r²SCAN+U run on MgMn2(PO4)2F2 [P-1] finished: elastic constant C45 = -3.1 GPa, elastic constant C46 = -10.9 GPa, elastic constant C56 = 2.0 GPa
r²SCAN+rVV10 run on VCrTe4 [C2/m] finished: elastic constant C11 = 49.2 GPa, elastic constant C12 = 32.4 GPa, elastic constant C13 = 24.3 GPa, elastic constant C22 = 79.9 GPa, elastic constant C23 = 23.2 GPa, elastic constant C33 = 77.5 GPa
DFT (r2SCAN) run on CaCoRuGe2 [I-4m2] finished: elastic constant C11 = 189 GPa, elastic constant C12 = 73.5 GPa, elastic constant C13 = 73.9 GPa, elastic constant C33 = 132 GPa, elastic constant C44 = 58.1 GPa, elastic constant C66 = 74.9 GPa
DFT (r2SCAN) run on Zr2Mn3Al [C2/m] finished: elastic constant C44 = 73.3 GPa, elastic constant C55 = 76.2 GPa, elastic constant C66 = 85.3 GPa, elastic constant C15 = -6.2 GPa, elastic constant C25 = 3.8 GPa, elastic constant C35 = 4.0 GPa